Computed values

monoclinic TeS2 in C2 by r²SCAN + SOC -> relaxation-time-normalized electrical conductivity of the undoped crystal along its most conductive axis at 600 K 6.1e-05 ×10¹⁸ per Ω m s, relaxation-time-normalized electrical conductivity of the undoped crystal along its most conductive axis at 900 K 0.0072 ×10¹⁸ per Ω m s, undoped electrical conductivity over relaxation time along the second principal axis at 600 K 5.6e-05 ×10¹⁸ per Ω m s, undoped electrical conductivity over relaxation time along the second principal axis at 900 K 0.0061 ×10¹⁸ per Ω m s, undoped σ/τ along the least conducting axis at 600 K 2.1e-05 ×10¹⁸ per Ω m s, undoped σ/τ along the least conducting axis at 900 K 0.0023 ×10¹⁸ per Ω m s
AgBi2Se3Cl in P21/m by r²SCAN + SOC (remark: The undoped crystal's own electrons and holes change the coefficient by 10 μV/K or more up to 10¹⁸ per cm³ at 600 K and up to 10¹⁹ at 900 K, and the second set's often at heavier doping and lower temperature too. Those values hang on the gap, and on giving electrons and holes the same relaxation time. r2SCAN usually makes a gap too narrow. HSE06 gives these bands a gap of 0.81 eV) -> intrinsic σ/τ at 300 K 0.00012 ×10¹⁸ per Ω m s, intrinsic σ/τ at 600 K 0.059 ×10¹⁸ per Ω m s, intrinsic σ/τ at 900 K 0.60 ×10¹⁸ per Ω m s
orthorhombic Lu3BC3 in Cmcm by r²SCAN + SOC (remark: The undoped crystal's own electrons and holes change the coefficient by 10 μV/K or more up to 10²¹ per cm³ at 300 K, up to 10²¹ at 600 K and up to 10²¹ at 900 K, and the second set's often at heavier doping and lower temperature too. Those values, of which some even have their sign reversed, hang on the overlap, and on giving electrons and holes the same relaxation time. r2SCAN can close a real gap) -> conductivity-to-relaxation-time ratio (undoped, a direction, 300 K) 87 ×10¹⁸ per Ω m s, conductivity-to-relaxation-time ratio (undoped, a direction, 600 K) 88 ×10¹⁸ per Ω m s, conductivity-to-relaxation-time ratio (undoped, a direction, 900 K) 90 ×10¹⁸ per Ω m s, intrinsic σ/τ along b at 300 K 84 ×10¹⁸ per Ω m s, intrinsic σ/τ along b at 600 K 86 ×10¹⁸ per Ω m s, intrinsic σ/τ along b at 900 K 89 ×10¹⁸ per Ω m s
LaMoN3 in R3c by HSE06 + SOC -> conductivity-to-relaxation-time ratio (undoped, a direction, 900 K) 0.00014 ×10¹⁸ per Ω m s, undoped electrical conductivity over relaxation time along the c axis at 900 K 0.00016 ×10¹⁸ per Ω m s
rhombohedral GaGeS in R-3m by HSE06 + SOC -> intrinsic σ/τ at 600 K 0.0051 ×10¹⁸ per Ω m s, intrinsic σ/τ at 900 K 0.073 ×10¹⁸ per Ω m s
cubic Ga8BiAs7 in F-43m by r²SCAN + SOC (remark: The undoped crystal's own electrons and holes change the coefficient by 10 μV/K or more up to 10¹⁹ per cm³ at 300 K, up to 10¹⁹ at 600 K and up to 10²⁰ at 900 K, and the second set's often at heavier doping and lower temperature too. Those values, of which some even have their sign reversed, hang on the gap, and on giving electrons and holes the same relaxation time. r2SCAN can close a real gap) -> intrinsic σ/τ at 300 K 0.37 ×10¹⁸ per Ω m s, intrinsic σ/τ at 600 K 1.0 ×10¹⁸ per Ω m s, intrinsic σ/τ at 900 K 2.0 ×10¹⁸ per Ω m s
Rb2LiAlBi2 in Ibam by HSE06 + SOC -> conductivity-to-relaxation-time ratio (undoped, a direction, 300 K) 3.1e-05 ×10¹⁸ per Ω m s, conductivity-to-relaxation-time ratio (undoped, a direction, 600 K) 0.016 ×10¹⁸ per Ω m s, conductivity-to-relaxation-time ratio (undoped, a direction, 900 K) 0.17 ×10¹⁸ per Ω m s, intrinsic σ/τ along b at 600 K 0.0080 ×10¹⁸ per Ω m s, intrinsic σ/τ along b at 900 K 0.054 ×10¹⁸ per Ω m s
rhombohedral ordered Ba3As0.5P1.5 in R3 by HSE06 + SOC -> intrinsic σ/τ at 900 K 0.0019 ×10¹⁸ per Ω m s
Cu2In2TeS3 in C2 by r²SCAN + SOC (remark: The undoped crystal's own electrons and holes change the coefficient by 10 μV/K or more up to 10¹⁹ per cm³ at 600 K and up to 10²⁰ at 900 K, and the second set's often at heavier doping and lower temperature too. Those values, of which some even have their sign reversed, hang on the gap, and on giving electrons and holes the same relaxation time. r2SCAN usually makes a gap too narrow. HSE06 gives these bands a gap of 1.01 eV) -> undoped σ/τ along the least conducting axis at 300 K 0.0028 ×10¹⁸ per Ω m s, undoped σ/τ along the least conducting axis at 600 K 0.19 ×10¹⁸ per Ω m s, undoped σ/τ along the least conducting axis at 900 K 0.91 ×10¹⁸ per Ω m s
orthorhombic Li2PtH2 in Immm by HSE06 + SOC -> undoped electrical conductivity over relaxation time along the c axis at 300 K 23 ×10¹⁸ per Ω m s, undoped electrical conductivity over relaxation time along the c axis at 600 K 23 ×10¹⁸ per Ω m s, undoped electrical conductivity over relaxation time along the c axis at 900 K 22 ×10¹⁸ per Ω m s
Ba2TiSe3S in Immm by HSE06 + SOC -> intrinsic σ/τ at 300 K 0.0026 ×10¹⁸ per Ω m s, intrinsic σ/τ at 600 K 0.26 ×10¹⁸ per Ω m s, intrinsic σ/τ at 900 K 1.5 ×10¹⁸ per Ω m s
stannite-type Cu2ZnGeTe4 by r²SCAN + SOC (remark: The undoped crystal's own electrons and holes change the coefficient by 10 μV/K or more up to 10²⁰ per cm³ at 300 K, up to 10²⁰ at 600 K and up to 10²⁰ at 900 K, and the second set's often at heavier doping and lower temperature too. Those values, of which some even have their sign reversed, hang on the overlap, and on giving electrons and holes the same relaxation time. r2SCAN can close a real gap. HSE06 gives these bands a gap of 0.22 eV) -> conductivity-to-relaxation-time ratio (undoped, a direction, 300 K) 11 ×10¹⁸ per Ω m s, conductivity-to-relaxation-time ratio (undoped, a direction, 600 K) 13 ×10¹⁸ per Ω m s, conductivity-to-relaxation-time ratio (undoped, a direction, 900 K) 16 ×10¹⁸ per Ω m s, undoped electrical conductivity over relaxation time along the c axis at 300 K 9.0 ×10¹⁸ per Ω m s, undoped electrical conductivity over relaxation time along the c axis at 600 K 11 ×10¹⁸ per Ω m s, undoped electrical conductivity over relaxation time along the c axis at 900 K 13 ×10¹⁸ per Ω m s
monoclinic GeIrTe in P21/c by r²SCAN + SOC (remark: The undoped crystal's own electrons and holes change the coefficient by 10 μV/K or more up to 10¹⁸ per cm³ at 900 K, and the second set's often at heavier doping and lower temperature too. Those values hang on the gap, and on giving electrons and holes the same relaxation time. r2SCAN usually makes a gap too narrow. HSE06 gives these bands a gap of 1.32 eV) -> intrinsic σ/τ at 600 K 0.00083 ×10¹⁸ per Ω m s, intrinsic σ/τ at 900 K 0.039 ×10¹⁸ per Ω m s
orthorhombic RuSbAs in Pmn21 by r²SCAN + SOC (remark: The undoped crystal's own electrons and holes change the coefficient by 10 μV/K or more up to 10¹⁹ per cm³ at 600 K and up to 10²⁰ at 900 K, and the second set's often at heavier doping and lower temperature too. Those values hang on the gap, and on giving electrons and holes the same relaxation time. r2SCAN usually makes a gap too narrow. HSE06 gives these bands a gap of 0.72 eV) -> undoped electrical conductivity over relaxation time along the c axis at 300 K 0.0013 ×10¹⁸ per Ω m s, undoped electrical conductivity over relaxation time along the c axis at 600 K 0.19 ×10¹⁸ per Ω m s, undoped electrical conductivity over relaxation time along the c axis at 900 K 1.4 ×10¹⁸ per Ω m s
tetragonal Zr2Pd2InBi in I-42d by r²SCAN + SOC (remark: The undoped crystal's own electrons and holes change the coefficient by 10 μV/K or more up to 10¹⁹ per cm³ at 600 K and up to 10²⁰ at 900 K, and the second set's often at heavier doping and lower temperature too. Those values, of which some even have their sign reversed, hang on the gap, and on giving electrons and holes the same relaxation time. HSE06 gives these bands a gap of 0.56 eV) -> conductivity-to-relaxation-time ratio (undoped, a direction, 300 K) 0.00038 ×10¹⁸ per Ω m s, conductivity-to-relaxation-time ratio (undoped, a direction, 600 K) 0.12 ×10¹⁸ per Ω m s, conductivity-to-relaxation-time ratio (undoped, a direction, 900 K) 0.99 ×10¹⁸ per Ω m s, undoped electrical conductivity over relaxation time along the c axis at 300 K 0.00038 ×10¹⁸ per Ω m s, undoped electrical conductivity over relaxation time along the c axis at 600 K 0.11 ×10¹⁸ per Ω m s, undoped electrical conductivity over relaxation time along the c axis at 900 K 0.90 ×10¹⁸ per Ω m s
beta-ZrSi by r²SCAN + SOC (remark: The undoped crystal's own electrons and holes change the coefficient by 10 μV/K or more up to 10²¹ per cm³ at 300 K, up to 10²¹ at 600 K and up to 10²¹ at 900 K, and the second set's often at heavier doping and lower temperature too. Those values, of which some even have their sign reversed, hang on the overlap, and on giving electrons and holes the same relaxation time. HSE06 gives these bands no gap) -> undoped electrical conductivity over relaxation time along the c axis at 300 K 300 ×10¹⁸ per Ω m s, undoped electrical conductivity over relaxation time along the c axis at 600 K 300 ×10¹⁸ per Ω m s, undoped electrical conductivity over relaxation time along the c axis at 900 K 300 ×10¹⁸ per Ω m s